{"compound": "HgS", "space_group": "C2/c", "system": "temperature: 300", "method": "derived from AMSET without the carriers' screening of phonons (r2SCAN's bands fitted to HSE06's, with spin-orbit coupling), and from the phonons' Boltzmann equation (r2SCAN+rVV10)", "n-type zT_max at 900 K with κ_lat extrapolated from 300 K": 1.10}
{"compound": "RbMg₄P₃", "space_group": "P4/mmm", "method": "derived from AMSET without the carriers' screening of phonons (r2SCAN's bands fitted to HSE06's, with spin-orbit coupling), and from the phonons' Boltzmann equation (r2SCAN+rVV10)", "n-type zT_max at 900 K with κ_lat extrapolated from 300 K": 0.4}